[DD-RSH-CAM] ordered Mg0.75Zn0.25O (Pm-3m, No. 221), Al at the Mg position (Al(Mg)): trap level Et − Ev (+/0) = 6.14 eV, trap depth Ec − Et (+/0) = 0.03 eV
[r2SCAN+rVV10] glassy (Al2O3)0.754(HfO2)0.246 (remark: a learned potential made the glass): phonon heat capacity Cv(100 K) in the harmonic approximation = 0.173 J g⁻¹ K⁻¹, phonon heat capacity Cv(150 K) in the harmonic approximation = 0.300 J g⁻¹ K⁻¹, phonon heat capacity Cv(200 K) in the harmonic approximation = 0.413 J g⁻¹ K⁻¹, phonon heat capacity Cv(250 K) in the harmonic approximation = 0.505 J g⁻¹ K⁻¹, phonon heat capacity Cv(300 K) in the harmonic approximation = 0.577 J g⁻¹ K⁻¹, phonon heat capacity Cv(400 K) in the harmonic approximation = 0.677 J g⁻¹ K⁻¹
[r2SCAN+rVV10] Ba2PdF6 (Cmce, No. 64): ρ_calc = 5.68 g/cm^3, decomposition energy ΔEd (compound minus competing phases) = -4 meV atom⁻¹, cohesion energy = 4.88 eV/atom
[r2SCAN] Mn2NbGa (Fm-3m, No. 225): D(EF) = 0.59 per eV per atom